At the LDA level, Nb₂W₂Mo in C2/m shows a DOS within ~0.2 eV of E_F of 0.507 states/eV per atom.